MgAg2 (Fd-3m) by EAM (force field) -> unit cell volume 468.9 Å³, number of atoms in the cell 24
tetragonal YCu3Ge2 (P4/nmm, no. 129) by r²SCAN -> unit cell volume (72 atoms) 1140 Å³
orthorhombic TiWB2 (Amm2, no. 38) by r²SCAN -> unit cell volume 81.84 Å³, number of atoms in the cell 8
trigonal Ga2InAsSb2 (P3m1, no. 156) by PET-MAD-S 1.6 (machine-learned potential) -> unit cell volume 173.2 Å³, number of atoms in the cell 6
tetragonal Zr2MnRu5Si2 (P4/mbm, no. 127) by r²SCAN -> unit cell volume (Z = 2) 301.8 Å³
TaTiMoPd (P4mm) by r²SCAN -> unit cell volume (4 atoms) 64.80 Å³, volume per atom 16.20 Å³
LaGdO3 (Pnma) by r²SCAN -> unit cell volume (20 atoms) 315.6 Å³, volume per atom 15.78 Å³
orthorhombic BaMgSi (Pnma, no. 62) by PBEsol -> unit cell volume 320.0 Å³, number of formula units Z 4, volume per atom 26.66 Å³
orthorhombic AuInF4 (Cmmm, no. 65) by r2SCAN+D3(BJ) -> unit cell volume (12 atoms) 201.0 Å³
HfTaN2 (R3m) by PBE -> unit cell volume (hexagonal axes, Z = 3) 169.5 Å³
hexagonal ordered Ni2Si0.5Ge0.5 (P-6m2, no. 187) by PBEsol -> unit cell volume 66.19 Å³, number of atoms in the cell 6
C40 NbSi2 by PBEsol -> unit cell volume 129.6 Å³, number of atoms in the cell 9
CuIn (R-3m) by PBEsol -> unit cell volume (hexagonal axes, Z = 3) 104.1 Å³
monoclinic Ac3Cu2RhO9 (C2/m, no. 12) by r²SCAN -> unit cell volume (Z = 2) 374.7 Å³
TiSn3O8 (Immm) by r²SCAN -> unit cell volume 280.3 Å³, number of formula units Z 2, volume per atom 11.68 Å³
Al2N (P3) by r²SCAN -> unit cell volume (72 atoms) 906.5 Å³, volume per atom 12.59 Å³
monoclinic W2MoS4Te2 (Cm, no. 8) by HSE06+D3 -> unit cell volume 362.2 Å³, number of formula units Z 2
Ni3AgSn2Sb (Cm) by r2SCAN+rVV10 -> unit cell volume (Z = 2) 238.0 Å³
tetragonal Pt5AgP (P4/mmm, no. 123) by r²SCAN -> unit cell volume 108.6 Å³, number of formula units Z 1
monoclinic Cs2LiGaH4F2 (C2/m, no. 12) by LDA -> unit cell volume 297.8 Å³, number of atoms in the cell 20
tetragonal SrPbWMoO8 (I-4, no. 82) by HSE06 -> unit cell volume 360.3 Å³, number of formula units Z 2
CsPbBrCl2 perovskite (P4/mmm, no. 123) by PET-OMat-S (machine-learned potential) -> unit cell volume (5 atoms) 197.8 Å³
trigonal BaYHO2 (P3221, no. 154) by r²SCAN -> unit cell volume 248.4 Å³, number of atoms in the cell 15
rhombohedral Sr2Ca2Zn3 (R-3m, no. 166) by PET-OMat-S (machine-learned potential) -> unit cell volume (hexagonal axes, 21 atoms) 664.6 Å³